PBEsol gives H₃GaNF₃ in Aem2, No. 39 ((010) biaxial strain, ε = +2.25%) (remark: doubtful) a directionally averaged hole effective mass (harmonic mean) of 3.771 m0.

r2SCAN predicts that Ga₂Ca₂Si in C2/m, No. 12 has a free-carrier plasma frequency of 2.96 eV, a square root of the mean-square Fermi velocity of 5.93 ×10⁵ m/s, a ρλ of 34.5 ×10⁻¹⁶ Ω m², a ħω_p,min of 1.30 eV, a maximum Drude plasma frequency of 4.45 eV and a product of resistivity and electron mean free path along the most favourable axis of 16.1 ×10⁻¹⁶ Ω m².

HSE06 predicts that Sr₄P₂BrCl in P2/m, No. 10 has a calculated direct band gap of 2.17 eV and a calculated Eg^SOC of 2.16 eV.

r2SCAN predicts that LaNi3PdB in P6/mmm has a principal component of the electric field gradient at the nickel site of 3.95 ×10²¹ V/m², a (Vxx − Vyy)/Vzz at the Ni site of 0.51, a magnitude of CQ(Ni) of 15.5 MHz, a highest ν_NQR(Ni) of 8.07 MHz, a principal component of the electric field gradient at the palladium site of -8.63 ×10²¹ V/m² and a (Vxx − Vyy)/Vzz at the Pd site of 0.00.

r2SCAN+rVV10 gives VSe₅ in Cmcm, No. 63 (temp. 600 K) a v_median of heat carriers along the axis of smallest κ of 1.5 km/s and a median τ of heat-carrying phonons along the direction of lowest κ of 19 ps.

r2SCAN + spin-orbit coupling predicts that CB electrons in thiogallate-type Al₂CdS₄ has a maximum PF/τ at 900 K with a Seebeck coefficient of at least 100 μV/K in magnitude of 11 ×10¹⁰ W/(m K² s).

HSE06 gives AgAuK₂O₄(010) in Amm2, No. 38 (4.3-Å-thick slab) a calculated minimum direct energy gap of 3.092 eV.

PBEsol gives V₃SrO₈ in P2₁/m, No. 11 a calculated band gap of 0.21 eV.